Calculated properties

r2SCAN+rVV10 predicts that RhAu2Bi8 [C2/m, #12] has a states at the Fermi level per eV per atom of its element (Rh 4d) of 0.50, a states at the Fermi level per eV per atom of its element (Au 5d) of 0.10, a states at the Fermi level per eV per atom of its element (Bi 6s) of 0.048 and a states at the Fermi level per eV per atom of its element (Bi 6p) of 0.46.
r2SCAN gives Ca2CoPt3Ge4 [P-4m2, #115] a states at the Fermi level per eV per atom of its element (Ca 3d) of 0.32, a states at the Fermi level per eV per atom of its element (Co 3d) of 0.70, a states at the Fermi level per eV per atom of its element (Pt 5d) of 0.25, a states at the Fermi level per eV per atom of its element (Ge 4s) of 0.050 and a states at the Fermi level per eV per atom of its element (Ge 4p) of 0.36.
r2SCAN predicts that Ti2Nb2Ir [I4/mmm, #139] has a states at the Fermi level per eV per atom of its element (Ti 3d) of 0.72, a states at the Fermi level per eV per atom of its element (Nb 4d) of 0.82 and a states at the Fermi level per eV per atom of its element (Ir 5d) of 0.30.
r2SCAN predicts that CoPd2Se4 [C2/m, #12] has a states at the Fermi level per eV per atom of its element (Co 3d) of 0.55, a states at the Fermi level per eV per atom of its element (Pd 4d) of 0.35 and a states at the Fermi level per eV per atom of its element (Se 4p) of 0.39.
r2SCAN gives Mg8Pt2Ge [C2/m] a states at the Fermi level per eV per atom of its element (Pt 5d) of 0.11, a states at the Fermi level per eV per atom of its element (Ge 4s) of 0.029 and a states at the Fermi level per eV per atom of its element (Ge 4p) of 0.36.
r2SCAN predicts that Fe5RuAl6 [P2/m, #10] has a states at the Fermi level per eV per atom of its element (Fe 3d) of 0.58, a states at the Fermi level per eV per atom of its element (Ru 4d) of 0.34 and a states at the Fermi level per eV per atom of its element (Al 3p) of 0.10.
r2SCAN predicts that Rh5Ir [Cmmm, #65] has a states at the Fermi level per eV per atom of its element (Rh 4d) of 1.07 and a states at the Fermi level per eV per atom of its element (Ir 5d) of 1.06.
r2SCAN gives Pd5Pt4Zn [Pmmm, #47] a states at the Fermi level per eV per atom of its element (Pd 4d) of 1.27, a states at the Fermi level per eV per atom of its element (Pt 5d) of 1.65 and a states at the Fermi level per eV per atom of its element (Zn 3d) of 0.010.
r2SCAN gives SrNiIr2Ga4 [R-3m, #166] a states at the Fermi level per eV per atom of its element (Sr 4d) of 0.41, a states at the Fermi level per eV per atom of its element (Ni 3d) of 0.48, a states at the Fermi level per eV per atom of its element (Ir 5d) of 0.49, a states at the Fermi level per eV per atom of its element (Ga 4s) of 0.038 and a states at the Fermi level per eV per atom of its element (Ga 4p) of 0.25.
r2SCAN predicts that Mn2O2Se [I4/mmm, #139] has a states at the Fermi level per eV per atom of its element (Mn 3d) of 0.22, a states at the Fermi level per eV per atom of its element (O 2p) of 0.14 and a states at the Fermi level per eV per atom of its element (Se 4p) of 0.36.
r2SCAN gives Mg2InGa8 [P4/mmm, #123] a states at the Fermi level per eV per atom of its element (In 5s) of 0.12, a states at the Fermi level per eV per atom of its element (In 5p) of 0.24, a states at the Fermi level per eV per atom of its element (Ga 4s) of 0.10 and a states at the Fermi level per eV per atom of its element (Ga 4p) of 0.27.
r2SCAN+rVV10 predicts that CuMnSn2Te5 [Cmc21, #36] has a states at the Fermi level per eV per atom of its element (Cu 3d) of 0.36, a states at the Fermi level per eV per atom of its element (Mn 3d) of 0.30, a states at the Fermi level per eV per atom of its element (Sn 5s) of 0.13, a states at the Fermi level per eV per atom of its element (Sn 5p) of 0.15, a states at the Fermi level per eV per atom of its element (Te 5s) of 0.012 and a states at the Fermi level per eV per atom of its element (Te 5p) of 0.60.